DFT results

r2SCAN+rVV10 predicts that Ag2HgGeTe4 in I-42m has an energy above hull of 12 meV/atom, a cohesive energy of 2.73 eV/atom, a states at Fermi level of 0.016 per eV per atom, an unenhanced Sommerfeld coefficient of 0.32 mJ/(mol K²), a density of 6.56 g/cm³ and a formation energy with spin-orbit coupling of -0.085 eV/atom. r2SCAN gives TlNiUS3 in Cmcm an energy above hull of 0.0 meV/atom, a cohesive energy of 4.68 eV/atom, a states at Fermi level of 0.27 per eV per atom, an unenhanced Sommerfeld coefficient of 3.78 mJ/(mol K²), a density of 7.10 g/cm³ and a formation energy with spin-orbit coupling of -1.149 eV/atom. r2SCAN predicts that FeAsSe in Pmn21 has an energy above hull of 53 meV/atom, a cohesive energy of 3.59 eV/atom, a states at Fermi level of 0.09 per eV per atom, an unenhanced Sommerfeld coefficient of 0.63 mJ/(mol K²) and a density of 7.14 g/cm³. Experimentally, FeAsSe (arsenopyrite type, P21/c) has a density of 7.24 g/cm³ (298 K, X-ray density). PBEsol+DMFT gives HfCrIr6 in P4/mmm (on the lattice of HfCrPt6) an electronic heat capacity coefficient γ of 18.848 mJ/(mol K²).